Simulation summary

## monoclinic Na9GdSi4S12 in C2, No. 5
r2SCAN results
cell volume: 1119 Å³
number of atoms in the cell: 52

## TaSi3Ge4 in R3m
PET-OMAD-S (machine-learned potential) results
conventional cell volume (hexagonal axes): 522.5 Å³
number of formula units Z: 3

## trigonal BaPtWO6 in P312, No. 149
CHGNet 0.3.0+D3(BJ) (machine-learned potential) results
unit cell volume: 140.3 Å³
number of formula units Z: 1
volume per atom: 15.59 Å³

## Bi3SbO7 in P-1
HSE06 results
cell volume (Z = 2): 332.2 Å³

## ReO3-type AlF3
r2SCAN results
cell volume: 46.34 Å³
number of formula units Z: 1

## tetragonal InAl3Sb2As2 in P-4m2, No. 115
PBE+D3(BJ) results
conventional cell volume (8 atoms): 217.2 Å³
volume per atom: 27.15 Å³

## AuB4 in R-3m
PBEsol results
conventional cell volume (hexagonal axes): 129.5 Å³
number of atoms in the cell: 15

## monoclinic Cs2Pa2NpSe6 in C2/m, No. 12
r2SCAN+rVV10 results
unit cell volume (Z = 2): 794.6 Å³
volume per atom: 36.12 Å³

## Al6NPAs4 in Pm
PBEsol results
unit-cell volume (Z = 1): 238.7 Å³

## monoclinic CaLa2ZrO6 in P2_1/c, No. 14
HSE06 results
cell volume (Z = 2): 290.8 Å³

## orthorhombic Ge2N2O in Cmc2_1, No. 36
PBEsol results
volume of the conventional unit cell: 277.3 Å³
number of atoms in the cell: 20

## MgZnO2 in P-4m2
SevenNet-0 (machine-learned potential) results
unit-cell volume (4 atoms): 49.52 Å³

## triclinic HgSc5Cr5F30 in P1, No. 1
r2SCAN+U results
unit-cell volume (41 atoms): 602.3 Å³

## AgCu2Sn in Amm2
PET-MAD-S 1.6 (machine-learned potential) results
unit cell volume (Z = 4): 252.3 Å³

## SrCaSn6 in R-3m
r2SCAN results
unit cell volume (hexagonal axes): 1377 Å³
number of formula units Z: 6
volume per atom: 28.69 Å³

## CrSCl in Pmmn
r2SCAN+rVV10 results
volume of the conventional unit cell (6 atoms): 119.6 Å³